PBEsol run on MgCo2BiO6 (space group R3), -2% biaxial strain parallel to (0001) finished: mean atomic volume = 9.8 Å³ per atom
r²SCAN+rVV10 run on film of magnesium sulfide (100) (Fm-3m) on titanium nickel tin (100) (F-43m) finished: work of separation = 1.22 J/m^2, shortest interatomic distance across the interface = 2.32 Å, interfacial dipole energy = -0.87 eV
MGGAC run on Ba3HfZr2O9 (space group P-3m1) finished: calculated bandgap energy = 4.03 eV
HSE06 run on MnCu14Ge (space group P4/mmm) finished: N(E) within ~0.4 eV of E_F = 0.240 states/eV per atom, electron spin polarization in an energy window around E_F = 2.63 %, highest spin moment of any atom = 4.400 μB